Computed values

At the vdW-DF2 level, Mg4Zn4TeSSe6 (space group Cm) shows a calculated band gap of 1.20 eV.
At the r²SCAN+SOC level, the neutral point defect Vac(S) in a sheet of ruthenium monosulfide (RuS) (36-atom supercell, Ru-rich conditions) shows a formation energy of 3.77 eV.
At the r²SCAN+rVV10 level, melt-quenched amorphous Al0.6Hf0.4O1.7 (remark: a learned potential made the glass) shows a mean Born charge (Al) of 2.91 e, a mean Born charge (Hf) of 4.73 e and a mean Born charge (O) of -2.14 e.
According to r²SCAN+rVV10, intermetallic Ho6FeBi2 (space group P-62m) has a states at the Fermi level per eV per atom of its element (Ho 5d) of 0.84, a states at the Fermi level per eV per atom of its element (Fe 3d) of 0.28, a states at the Fermi level per eV per atom of its element (Bi 6s) of 0.011 and a states at the Fermi level per eV per atom of its element (Bi 6p) of 0.11.
At the r2SCAN level, lithium lanthanum double tungstate (LiLaW2O8) (space group P-1) shows a r2SCAN gap without the coupling of 3.99 eV.
According to r2SCAN, niobium iron boride (NbFeB2) (space group Pnma) has a states at the Fermi level per eV per atom of its element (Nb 4d) of 0.30, a states at the Fermi level per eV per atom of its element (Fe 3d) of 0.40 and a states at the Fermi level per eV per atom of its element (B 2p) of 0.057.
At the r²SCAN+rVV10 level, FeAl31Bi16P16 (space group C2) shows a bulk modulus of 66 GPa.
According to MACE-MPA-0 (machine-learned potential), intermetallic ScAl2Ga6 (space group P6/mmm) (remark: doubtful: it relaxed to a cell whose proportions differ from the given one's by over 8%) has a shear modulus (Hill average) of 8.61 GPa, a Young's modulus (Hill average) of 24.72 GPa, an elastic constant C11 of 80.05 GPa, an elastic constant C12 of 76.60 GPa, an elastic constant C13 of 44.97 GPa and an elastic constant C33 of 88.49 GPa.